DFT results

| compound | space group | system | theory | lattice contribution to the thermal conductivity along a within one grain of size 100 nm [W/mK] | lattice contribution to the thermal conductivity along b within one grain of size 100 nm [W/mK] | lattice contribution to the thermal conductivity along c within one grain of size 100 nm [W/mK] |
|---|---|---|---|---|---|---|
| CuPtWO₆ | Pc | 300 K | DFT-r2SCAN | 5.3 | 4.9 | 5.5 |
| La₂Be₂O₅ | C2/c | 600 K | DFT-r2SCAN | 1.8 | 1.8 | 1.9 |
| LaYZn₂As₂O₂ | P4mm | 300 K | DFT-r2SCAN | 4.7 | 4.7 | 1.2 |
| Sr₃YRhO₆ | R-3c | 300 K | DFT-r2SCAN | 3.5 | 3.5 | 6.3 |
| Fe3O2(PO4)2 | P21/c | at 300 K | r2SCAN+U | 2.4 | 2.6 | 2.5 |
| La3CoGaS7 | P63 | at 300 K | DFT-r2SCAN | 0.88 | 0.88 | 1.3 |
| MnScInS₄ | Imma | 600 K | DFT-r2SCAN | 1.6 | 1.9 | 1.6 |
| Zn₂GeSiP₄ | I-4 | 300 K | DFT-r2SCAN | 7.7 | 7.7 | 6.9 |
| Li₃GaSiO₅ | Pna2₁ | 600 K | DFT-r2SCAN | 3.9 | 2.8 | 5.2 |
| BaLa₂ZnO₅ | I4/mcm | 300 K | DFT-r2SCAN | 2.0 | 2.0 | 2.2 |
| BaSrCa₂Se₄ | P2/m | 300 K | r2SCAN+rVV10 | 3.3 | 3.8 | 3.2 |
| chopinite Mg₃(PO₄)₂ | - | 600 K | DFT-r2SCAN | 2.8 | 4.0 | 3.1 |
| NaFePO₄ | Pnma | 300 K | r2SCAN+U | 1.6 | 1.7 | 1.6 |
| CsV3O8 | P21/m | at 600 K | DFT-r2SCAN | 1.4 | 1.4 | 0.54 |
| Sm3CuSiS7 | P63 | at 300 K | DFT-r2SCAN | 1.4 | 1.4 | 2.1 |